First-principles data

Compound	Symmetry	Functional	Result
PbHgSSe	P3m1	LDA	cell volume 124.6 Å³; number of formula units Z 1; volume per atom 31.15 Å³
rutile iridium(IV) oxide	-	vdW-DF-C09	unit cell volume 63.58 Å³; number of atoms in the cell 6; volume per atom 10.60 Å³
rubidium azide (RbN3)	P4/mmm	r2SCAN	conventional cell volume (4 atoms) 77.92 Å³
BaLaCuSe3	Cmcm	HSE06	unit cell volume 676.1 Å³; number of atoms in the cell 24; volume per atom 28.17 Å³
CaHgOBr2	P21/m	r2SCAN	conventional cell volume (10 atoms) 253.7 Å³
Zr2V2C3	C2/m	r2SCAN	cell volume V (Z = 2) 174.0 Å³
CaY6S8	Fm-3m	r2SCAN	unit cell volume (60 atoms) 1349 Å³; volume per atom 22.48 Å³
C15 LuAl2	-	BLYP	volume of the unit cell (24 atoms) 478.8 Å³; volume per atom 19.95 Å³
P3Cl	Cmc21	r²SCAN+D3(BJ)	cell volume V (16 atoms) 320.6 Å³
La2Sc4As2S	Cm	MACE-MPA-0 (machine-learned potential)	cell volume V 435.5 Å³; number of atoms in the cell 18
Na2ZnNiO4	P2/m	r2SCAN	cell volume V 80.32 Å³; number of atoms in the cell 8
BaIn	Pm-3m	r2SCAN	cell volume V 77.60 Å³; number of atoms in the cell 2